Compound; Space group; System; Functional; Remark; Result
Cs3FeI4F; Cm, #8; -; r2SCAN+U; -; calculated smallest direct gap 3.07 eV
ordered Ga0.75Al0.25Sb; P-43m, #215; -; r2SCAN with spin–orbit coupling; The undoped crystal's own electrons and holes change the coefficient by 10 μV/K or more up to 10¹⁸ per cm³ at 600 K and up to 10¹⁹ at 900 K, and the second set's often at heavier doping and lower temperature too. Those values, of which some even have their sign reversed, hang on the gap, and on giving electrons and holes the same relaxation time. r2SCAN usually makes a gap too narrow. HSE06 gives these bands a gap of 0.83 eV; "Seebeck coefficient S of the undoped material at 300 K -308 μV K⁻¹; Seebeck coefficient S of the undoped material at 600 K -198 μV K⁻¹; Seebeck coefficient S of the undoped material at 900 K -156 μV K⁻¹"
Cr2ReC; R-3m; -; DFT (r2SCAN); -; magnetization M 0.00 μB/atom
Rb3CoAg2H9; R-3m, #166; -; hybrid DFT (HSE06); -; calculated Eg (one spin channel) 2.81 eV
(NH4)2SiF6; Fm-3m; -; rev-vdW-DF2; -; magnetization M 0.00 μB/atom
CdGa4As4Se; R3m; Cd migration by the vacancy mechanism, charge: 2, path: the easiest; r2SCAN on a learned potential's paths; -; E_mig 0.80 eV
(101) scheelite-type KReO4 surface; -; outermost layer O, subsurface O, Re and O, from the bulk band edges; DFT (r2SCAN); -; E_vac − E_CBM 4.59 eV
interface between CuPd(110) and SiC(10−10) (4H structure); -; -; r2SCAN+rVV10 with HSE06 band edges; -; electron barrier height 1.80 eV
V5GaB2; I4/mcm, #140; -; DFT (r2SCAN); metallic, and in good metals electrons carry most of the heat; "Pugh ratio (K/G) 1.39; longitudinal sound velocity 8.21 km s⁻¹; transverse acoustic velocity 4.98 km s⁻¹; Debye velocity 5.50 km s⁻¹; Debye temperature (ΘD) 727 K; minimal lattice thermal conductivity (k_min) 2.0 W/(m·K)"
Ba2AuScO4; P4/mmm, #123; at a temperature of 300 K; DFT (r2SCAN); -; "median mean free path of heat carriers 8.0 nm; median group speed of heat-conducting phonon modes 2.6 km s⁻¹; median relaxation time of heat-carrying phonons 4.8 ps"
I41/amd HfSiO4(110) on P4/nmm LaOF(001); -; -; r2SCAN+rVV10; -; "work of interfacial separation 1.57 J/m²; closest atomic contact across the interface 2.05 Å; interface dipole 1.28 eV"
NaLaScNbO6; R3, #146; -; hybrid DFT (HSE06); -; "stiffness matrix element C33 123.8 GPa; stiffness matrix element C44 41.13 GPa; highest Gamma-point phonon wavenumber of the calculated cell 729.6 cm^-1; Hill-averaged Poisson ratio 0.288; longitudinal sound speed in the polycrystalline material 5.786 km s⁻¹; shear sound speed (polycrystalline) 3.157 km s⁻¹"